DFT results

compound & space group & functional & result \\
\hline
MnAlTaO$_{6}$ & P4$_{2}$nm & HSE06 hybrid DFT & unit cell volume 177.7 Å³; number of atoms in the cell 18 \\
BaPd$_{2}$Ge$_{2}$ & I4/mmm & DFT (PBEsol) & unit cell volume 211.8 Å³; number of atoms in the cell 10; volume per atom 21.18 Å³ \\
LaNbO$_{4}$ & Cmc2$_{1}$ & DFT (PBEsol) & unit cell volume (24 atoms) 322.5 Å³; volume per atom 13.44 Å³ \\
NaVTcO5 & C2/c & r2SCAN meta-GGA & unit cell volume 406.7 Å³; number of atoms in the cell 32; volume per atom 12.71 Å³ \\
Ga$_{2}$Al$_{3}$N$_{5}$ & Imm2 & r2SCAN meta-GGA & unit cell volume (20 atoms) 216.1 Å³ \\
CsKH$_{6}$GeO$_{6}$ & R3 & DFT (PBE) & unit cell volume (hexagonal axes, Z = 3) 530.0 Å³; volume per atom 11.78 Å³ \\
LiGdHfO4 & Pnma & r2SCAN meta-GGA & unit cell volume 362.6 Å³; number of formula units Z 4; volume per atom 12.95 Å³ \\
Y$_{2}$GaSi$_{2}$ & Immm & DFT-LDA & unit cell volume (Z = 2) 193.1 Å³ \\
Zr$_{2}$S & P$\bar{3}$m1 & r2SCAN meta-GGA & unit cell volume (Z = 1) 60.98 Å³ \\
PtIn & R$\bar{3}$m & HSE06 hybrid DFT & unit cell volume (hexagonal axes, 6 atoms) 105.8 Å³; volume per atom 17.64 Å³ \\
NaLi$_{3}$Pa$_{2}$S$_{6}$ & C2/m & r2SCAN meta-GGA & unit cell volume (24 atoms) 498.2 Å³ \\
Li2Mn3I8 & R-3m & r2SCAN+rVV10 & unit cell volume (hexagonal axes, Z = 3) 1296 Å³ \\
HfTiV$_{2}$O$_{8}$ & P1 & MACE-MPA-0 (machine-learned potential) & unit cell volume 131.8 Å³; number of formula units Z 1 \\
CaAu$_{5}$ & P6/mmm & PET-OMAD-S (machine-learned potential) & unit cell volume (6 atoms) 120.2 Å³; volume per atom 20.04 Å³ \\
Fe$_{2}$Co$_{3}$Ni$_{3}$ & P$\bar{4}$m2 & DFT (PBEsol) & unit cell volume 85.28 Å³; number of formula units Z 1 \\
Sc4AuAg3 & P4/mmm & HSE06 hybrid DFT & unit cell volume (8 atoms) 160.4 Å³ \\